[r²SCAN] Ca4MgNi3H12 (space group Im-3m): shear modulus = 50 GPa, Young's modulus of elasticity = 125 GPa
[r²SCAN] monoclinic Ca3RhC4 (space group C2/m, no. 12): shear modulus = 31.6 GPa, Young's modulus of elasticity = 82.8 GPa, Poisson ratio = 0.31, density = 3.51 g/cm3, K = 71.1 GPa, A^U = 5.4
[r2SCAN+rVV10] orthorhombic Lu3BC3 (space group Cmcm, no. 63): shear modulus = 63 GPa, Young's modulus of elasticity = 163 GPa
[r²SCAN] trigonal BaCa(SO4)2 (space group P-3m1, no. 164): shear modulus = 26.4 GPa, Young's modulus of elasticity = 68.9 GPa, Poisson ratio = 0.30, density = 3.21 g/cm3, K = 57.4 GPa, A^U = 1.2
[r²SCAN] cubic MgMnNi4 (space group F-43m, no. 216): shear modulus = 77.4 GPa, Young's modulus of elasticity = 198 GPa, Poisson ratio = 0.28, density = 7.01 g/cm3, K = 151 GPa, A^U = 0.17
[r2SCAN+rVV10] monoclinic Tl2Ge2S5 (space group C2/c, no. 15): shear modulus = 9.8 GPa, Young's modulus of elasticity = 25.6 GPa, Poisson ratio = 0.31, density = 5.06 g/cm3, K = 21.8 GPa, A^U = 0.76; vs measured: Tl2Ge2S5 (monoclinic): density 4.96 g/cm³ (directly measured density)
[r²SCAN] orthorhombic RbNd2CuS4 (space group Cmcm, no. 63): shear modulus = 30.1 GPa, Young's modulus of elasticity = 75.8 GPa, Poisson ratio = 0.26, density = 4.64 g/cm3, K = 52.8 GPa, A^U = 0.30
[r²SCAN] cubic ScMgPdAg (space group F-43m, no. 216): shear modulus = 31.8 GPa, Young's modulus of elasticity = 85.9 GPa, Poisson ratio = 0.35, density = 6.60 g/cm3, K = 95.7 GPa, A^U = 0.41
[r²SCAN] orthorhombic Sr3Al2SnGe (space group Imm2, no. 44): shear modulus = 30.3 GPa, Young's modulus of elasticity = 73.1 GPa, Poisson ratio = 0.21, density = 4.00 g/cm3, K = 41.0 GPa, A^U = 0.17
[r²SCAN] cubic SrPd4Ag (space group F-43m, no. 216): shear modulus = 33.6 GPa, Young's modulus of elasticity = 91.3 GPa, Poisson ratio = 0.36, density = 9.32 g/cm3, K = 108 GPa, A^U = 0.09
[r²SCAN] orthorhombic Mn2Co (space group Imma, no. 74): shear modulus = 85 GPa, Young's modulus of elasticity = 208 GPa
[r²SCAN] tetragonal BaAlGeF (space group P4/nmm, no. 129): shear modulus = 31 GPa, Young's modulus of elasticity = 77 GPa
[r2SCAN+rVV10] tetragonal Sr8BiSb5 (space group I-4, no. 82): shear modulus = 18.1 GPa, Young's modulus of elasticity = 46.6 GPa, Poisson ratio = 0.28, density = 5.09 g/cm3, K = 35.7 GPa, A^U = 0.60
[r²SCAN] rhombohedral V2GaC (space group R-3m, no. 166): shear modulus = 97.2 GPa, Young's modulus of elasticity = 244 GPa, Poisson ratio = 0.26, density = 6.38 g/cm3, K = 167 GPa, A^U = 0.39; vs measured: V2GaC (P63/mmc): density 6.39 g/cm³ (theoretical density from lattice parameters)
[r²SCAN] tetragonal BaCaMg2Ni (space group P4/mmm, no. 123): shear modulus = 18.3 GPa, Young's modulus of elasticity = 45.7 GPa, Poisson ratio = 0.25, density = 3.27 g/cm3, K = 30.5 GPa, A^U = 0.41
[r²SCAN] hexagonal Sc3PdCu2In3 (space group P-62m, no. 189): shear modulus = 42.6 GPa, Young's modulus of elasticity = 111 GPa, Poisson ratio = 0.31, density = 6.98 g/cm3, K = 94.3 GPa, A^U = 2.5